Computed values

[DFT (r2SCAN)] Nb2Mn (P-3m1): near-Fermi-level density of states (DOS, window half-width ≈ 0.2 eV) = 0.730 states/eV per atom
[r2SCAN with HSE06 band edges] CuAu-ordered copper aluminum disulfide, Al self-interstitial, at the allowed chemical potentials that minimize its formation energy: ΔE_f(q = +1) with the Fermi energy at the VBM = 3.27 eV, ΔE_f(q = 0) with the Fermi energy at the VBM = 5.45 eV, ΔE_f(q = -1) with the Fermi energy at the VBM = 8.00 eV, ΔE_f(q = -2) with the Fermi energy at the VBM = 10.99 eV